1. CrB-type CoTh: r2SCAN meta-GGA magnetic moment per formula unit 0.00 μB
2. beta-AlB4Lu: DFT (PBE) magnetic moment per formula unit 0.00 μB
3. Ni2ScRuO6 (space group R3): r2SCAN+U magnetic moment per formula unit 3.0 μB
4. Hf4Fe3Rh (space group P4/mmm): vdW-DF-cx (remark: another spin order may be lower) magnetic moment per formula unit 0.73 μB
5. Nb2O4Ti (space group P-1, No. 2): r2SCAN+U magnetic moment per formula unit 0.50 μB
6. Ga2GeTe2 (space group P-3m1): r2SCAN+rVV10 magnetic moment per formula unit 0.00 μB
7. CsF4Mn (space group P4/mbm, No. 127): r2SCAN+U magnetic moment per formula unit 0.00 μB
8. LiMn2NaO4 (space group Pmm2, No. 25): rSCAN (remark: another spin order may be lower) magnetic moment per formula unit 8.0 μB
9. TcOCl2 (space group Immm): r2SCAN+rVV10 magnetic moment per formula unit 0.00 μB
10. Co5Cu2 (space group C2/m, No. 12): HSE06 hybrid DFT (remark: another spin order may be lower) magnetic moment per formula unit 9.88 μB
11. GaSrY (space group Cmcm, No. 63): r2SCAN meta-GGA magnetic moment per formula unit 0.00 μB
12. AlAs4GaIn2 (space group I-4, No. 82): r2SCAN+rVV10 magnetic moment per formula unit 0.00 μB
13. SScSe2 (space group Cmcm, No. 63): r2SCAN+D4 magnetic moment per formula unit 0.00 μB
14. BaSrMgWN4 (space group P21/m): r2SCAN meta-GGA magnetic moment per formula unit 0.00 μB
15. FeRhAl2 (space group P4/mmm): HSE06 hybrid DFT magnetic moment per formula unit 0.44 μB
16. Th2CN (space group R-3m): r2SCAN meta-GGA magnetic moment per formula unit 0.00 μB
17. LuRh (space group Pm-3m, No. 221): r2SCAN meta-GGA magnetic moment per formula unit 0.00 μB
18. C13Mo2W11 (space group P-6m2, No. 187): r2SCAN meta-GGA magnetic moment per formula unit 0.00 μB
19. BaHfSnTe5 (space group I4/mmm, No. 139): r2SCAN meta-GGA (remark: the magnetic order is undecided) magnetic moment per formula unit 0.27 μB
20. Ni5Si2B (space group I4/mcm): r2SCAN meta-GGA magnetic moment per formula unit 0.00 μB
21. Al2MgO10Ti3 (space group Amm2, No. 38): r2SCAN meta-GGA magnetic moment per formula unit 0.00 μB
22. Na2TlUCl6 (space group R3): r2SCAN+U magnetic moment per formula unit 3.0 μB
23. CdI2-type Cl2Ti: optB88-vdW (remark: in its own antiferromagnetic order) magnetic moment per formula unit 0.00 μB
24. CrO5Sc2 (space group Cmc21, No. 36): r2SCAN meta-GGA (remark: another spin order may be lower) magnetic moment per formula unit 2.0 μB